DFT results

* V2CrO4 in I41/a, #88: r²SCAN+U E above hull 94 meV atom⁻¹, density ρ 4.85 g/cm³
* YNd2Tl3Te6 in C2/m, #12: r²SCAN+rVV10 (remark: 4f levels left out) E above hull 2 meV atom⁻¹, density ρ 6.89 g/cm³, E_form (SOC) -1.212 eV atom⁻¹
* RbLi6NbO6 in R-3m: r2SCAN meta-GGA E above hull 0.0 meV atom⁻¹, cohesive energy 4.72 eV atom⁻¹, density ρ 3.69 g/cm³
* ordered Cs0.5Na0.5AlBr4 in R-3, #148: r²SCAN+rVV10 E above hull 0.0 meV atom⁻¹, cohesive energy 3.33 eV atom⁻¹, density ρ 3.65 g/cm³
* V3O7 in P1, #1: r²SCAN+U+rVV10 E above hull 125 meV atom⁻¹, density ρ 3.14 g/cm³; vs experimental value: V3O7 (C2/c): density = 3.61 g/cm³
* Ba3Se2S in P-3m1, #164: r²SCAN+rVV10 E above hull 4 meV atom⁻¹, cohesive energy 4.94 eV atom⁻¹, density ρ 4.77 g/cm³
* RhZnSr2O6 in Fm-3m, #225: r2SCAN meta-GGA E above hull 0.0 meV atom⁻¹, cohesive energy 4.65 eV atom⁻¹, density ρ 5.96 g/cm³
* Zr3ScF15 in R-3c, #167: r2SCAN meta-GGA E above hull 0.0 meV atom⁻¹, cohesive energy 5.90 eV atom⁻¹, density ρ 4.29 g/cm³
* SnAg2CaSe4 in I222, #23: r²SCAN+rVV10 E above hull 69 meV atom⁻¹, cohesive energy 3.58 eV atom⁻¹, density ρ 5.52 g/cm³, E_form (SOC) -0.726 eV atom⁻¹
* C22H20CuN4O6 in P-1, #2: r²SCAN+rVV10 E above hull 260 meV atom⁻¹, cohesive energy 5.04 eV atom⁻¹, density ρ 1.68 g/cm³
* Na3AgZr2Se6 in C2/m: r2SCAN meta-GGA E above hull 18 meV atom⁻¹, cohesive energy 4.08 eV atom⁻¹, density ρ 4.88 g/cm³
* WLi3O4 in P-1, #2: r²SCAN+U E above hull 51 meV atom⁻¹, density ρ 6.19 g/cm³
* Ru2K4OF10 in I4/mmm, #139: r2SCAN meta-GGA E above hull 21 meV atom⁻¹, cohesive energy 4.12 eV atom⁻¹, density ρ 3.38 g/cm³
* PdMgAg2F6 in C2/m, #12: r2SCAN meta-GGA E above hull 29 meV atom⁻¹, cohesive energy 3.71 eV atom⁻¹, density ρ 5.80 g/cm³
* ordered Na1.5Li0.5BeF4 in P21/c, #14: r2SCAN meta-GGA E above hull 0.0 meV atom⁻¹, cohesive energy 4.66 eV atom⁻¹, density ρ 2.69 g/cm³
* C14H12ClNO2 in P-1, #2: r²SCAN+rVV10 E above hull 210 meV atom⁻¹, cohesive energy 5.11 eV atom⁻¹, density ρ 1.48 g/cm³